DFT (r2SCAN) run on CsGdZnTe3 (Cmcm) finished: cell volume V (Z = 4) = 897.4 Å³, volume per atom = 37.39 Å³
DFT (LDA) run on CuZn (R-3m) finished: cell volume V (hexagonal axes, 6 atoms) = 71.20 Å³
DFT (r2SCAN) run on scheelite strontium tungsten oxide (I41/a) finished: cell volume V (Z = 4) = 351.8 Å³, volume per atom = 14.66 Å³
PET-OMat-S (machine-learned potential) run on InGaPSb (Pmm2) finished: cell volume V (8 atoms) = 224.5 Å³, volume per atom = 28.07 Å³
DFT (PBEsol) run on AlIn2Se2S2 (C2/m) finished: cell volume V = 301.5 Å³, number of atoms in the cell = 14
DFT (r2SCAN) run on Sc2CO (R-3m) finished: cell volume V (hexagonal axes, Z = 3) = 143.6 Å³, volume per atom = 11.97 Å³
DFT (r2SCAN) run on Hägg carbide (Fe5C2) finished: cell volume V (Z = 4) = 262.9 Å³
PBEsol, at 300 K with vibrations, on the crystal relaxed again in that run on LaPO4 (P21/c) finished: cell volume V = 307.2 Å³, number of atoms in the cell = 24